Compound; Space group; Case; Functional; Result
Ca2HfTiO6; P21/c; electron transport; HSE06+SOC; "maximum power factor per unit relaxation time (PF/τ) at 300 K 25 ×10¹⁰ W/(m K² s); maximum power factor per unit relaxation time (PF/τ) at 600 K 56 ×10¹⁰ W/(m K² s); maximum power factor per unit relaxation time (PF/τ) at 900 K 78 ×10¹⁰ W/(m K² s)"
Sc2(SeO3)2(SeO4); P21/c; electron transport; HSE06; maximum power factor per unit relaxation time (PF/τ) at 300 K 8.1 ×10¹⁰ W/(m K² s)
CuInTeS; I212121; electron transport; HSE06+SOC; "maximum power factor per unit relaxation time (PF/τ) at 300 K 1.2 ×10¹⁰ W/(m K² s); maximum power factor per unit relaxation time (PF/τ) at 600 K 4.0 ×10¹⁰ W/(m K² s); maximum power factor per unit relaxation time (PF/τ) at 900 K 11 ×10¹⁰ W/(m K² s)"
LaBiO4; I41/a; electron transport; HSE06+SOC; "maximum power factor per unit relaxation time (PF/τ) at 300 K 2.8 ×10¹⁰ W/(m K² s); maximum power factor per unit relaxation time (PF/τ) at 600 K 7.5 ×10¹⁰ W/(m K² s); maximum power factor per unit relaxation time (PF/τ) at 900 K 13 ×10¹⁰ W/(m K² s)"